{"formula": "InGa5S6", "sg": "P3m1", "case": "Zn atom occupying an In lattice site (Zn_In), 1/4 substitution", "xc": "r²SCAN+D3(BJ)", "remark": "doubtful", "total magnetic moment per cell [Bohr magnetons]": 1}
{"formula": "CaRh2Zn3", "sg": "P6/mmm", "xc": "r²SCAN", "ratio of absorption cross-section to particle volume for a small sphere suspended in water at wavelengths of 400 to 700 nm [μm²/μm³]": 24, "ratio of absorption cross-section to particle volume for a small sphere suspended in water at wavelengths of 700 to 1350 nm [μm²/μm³]": 3.9}
{"formula": "ordered W0.5Mo0.5MnP2", "sg": "P-6m2", "xc": "r²SCAN", "Im ε_inter at ħω = 0.5 eV": 43, "Im ε_inter at ħω = 0.75 eV": 39, "Im ε_inter at ħω = 1 eV": 34, "Im ε_inter at ħω = 1.25 eV": 23, "Im ε_inter at ħω = 1.5 eV": 21, "Im ε_inter at ħω = 2 eV": 22}
{"formula": "MAX-phase Zr2InN (0001)/hexagonal TlInS2 (0001) stack", "xc": "r²SCAN+rVV10", "remark": "this method failed a lab check: work of separation", "work of separation [J m⁻²]": 0.888}
{"formula": "Tl3PmEr2Se6", "sg": "C2/m", "xc": "r²SCAN+rVV10", "electron effective mass [m0]": 0.74}
{"formula": "Pm-3m KZnF3(110) on P42/mnm MnF2(100)", "xc": "r²SCAN+rVV10", "work of separation [J m⁻²]": 0.835, "smallest cross-interface atomic separation [angstrom]": 1.90, "interfacial dipole energy [eV]": -0.544}
{"formula": "ZnSe", "sg": "I4/m", "xc": "HSE", "theoretical energy gap [eV]": 2.34, "observed": "ZnSe (phase not stated): band gap = 2.7 eV (300 K, direct; zincblende and wurtzite not distinguished)"}
{"formula": "SrCu2SiP", "sg": "I4mm", "xc": "r²SCAN", "Fermi-level DOS projected onto Sr 4d orbitals (per eV per Sr atom)": 0.18, "Fermi-level DOS projected onto Cu 3d orbitals (per eV per Cu atom)": 0.10, "Fermi-level DOS projected onto Si 3p orbitals (per eV per Si atom)": 0.41, "Fermi-level DOS projected onto P 3p orbitals (per eV per P atom)": 0.19}